Calculated properties

| Compound | Space group | Case | Functional | Remark | Result |
|---|---|---|---|---|---|
| SrAg3Au | Cmcm | - | r²SCAN | - | Bader volume averaged over Sr sites 19.6 Å^3; Bader volume averaged over Ag sites 22.2 Å^3; Bader volume averaged over Au sites 27.9 Å^3 |
| Na₂CdGe₂Se₆ | Cc | point defect Nᵢ | r2SCAN+rVV10 | - | relaxation volume Ω_rel of an interstitial nitrogen atom 7.8 Å^3; change in total cell magnetisation on addition of one nitrogen atom 1 μ_B |
| Rb2NaTl3Br6 | C2/m | - | r2SCAN+rVV10 | - | electric field gradient Vzz at Rb 0.95 ×10²¹ V/m²; Rb-site field-gradient asymmetry parameter 0.86; Rb quadrupolar coupling constant CQ (absolute value) 3.08 MHz; maximum rubidium nuclear quadrupole resonance (NQR) frequency 1.72 MHz; electric field gradient Vzz at Na 0.35 ×10²¹ V/m²; Na-site field-gradient asymmetry parameter 0.38 |
| RuAg | P3m1 | - | SevenNet-l3i5 (machine-learned potential) | - | formation energy per atom 0.36 eV/atom |
| Mg₂TiCd | P4/mmm | - | AM05 | not the ground state; doubtful | formation energy per atom 0.05 eV/atom |
| CsCr(PO₄)₂ | P-3 | - | r2SCAN+U | - | magnetization 0.064 T; spin polarization ratio at the Fermi level 100 % |
| ZnIn₂SnP₄ | I-4 | bands: hse06, direction: fastest, kelvin: 300, field: 100, length: 50, height: 0.5 | ensemble Monte Carlo (on r2SCAN's valleys corrected by HSE06, with an input set by hand) | with an input chosen by hand | maximum of the electron velocity–field curve 2.29 10⁷ cm/s; E-field to attain 90% of max. electron velocity 8.7 kV/cm; threshold field Eth for peak electron velocity 12 kV/cm; drop in electron drift velocity from its peak to its value at twice the peak field 23 %; electron drift velocity under an applied field of 100 kV/cm 0.92 10⁷ cm/s; ensemble-averaged electron energy at a field strength of 100 kV/cm 0.822 eV |
| Nb₃Al₃N | Fd-3m | - | r²SCAN | - | Nb 4d partial density of states at the Fermi level per eV per Nb atom 0.74; Al 3p partial density of states at the Fermi level per eV per Al atom 0.17; N 2p partial density of states at the Fermi level per eV per N atom 0.097 |
| paratellurite (TeO₂) | - | (100) surface, outermost layer Te, subsurface O, from the bulk band edges | r²SCAN | - | surface electron affinity (EA) 2.56 eV |
| NpB₁₂ | Fm-3m | point defect C_{B}, doped with 2.08% carbon | PBEsol | - | lattice parameter a 7.393 Å; average distance from the impurity site to the 5 nearest atoms 1.700 Å; relative change in volume per atom -0.826 % |
| ZrO2-terminated cubic perovskite-structured BaZrO₃(001) covered by Ni(001) | - | - | r2SCAN+rVV10 | - | film–substrate separation 1.98 Å |
| La₃IrO₇ | Cmcm | - | r²SCAN | - | spacing between the uppermost valence band and the next one of like spin 0.00 eV |
| monoclinic Ga₂O₃ | - | S_{O}–In_{Ga} pair | r²SCAN | In_Ga–S_O(+4) may not be converged; S_O(+4) may not be converged; the host may rearrange around S_O(+4) | binding energy for In_{Ga}× + S_{O}•••• -> (In_{Ga}–S_{O})•••• (energy released on pairing) -0.16 eV |
| Cs₃Pb₂CuF₉ | C2/m | - | r2SCAN+U | - | maximum spin moment within an atomic sphere 0.79 μ_B |
| cubic In₂O₃ | - | Fᵢ–Si_{In} pair | r²SCAN | Si_In–F_i(0) is lower with its parts further apart; Si_In–F_i can rearrange into a lower defect; F_i can rearrange into a lower defect | binding energy for Si_{In}• + Fᵢ′ -> (Si_{In}–Fᵢ)× (energy released on pairing) 0.28 eV |
| BaIn₂Sn₂ | I4/mmm | - | r²SCAN | - | L* value 83; redness (a*) -2; CIELAB b* (+ yellow, − blue) 1; CIELAB chroma C* 3 |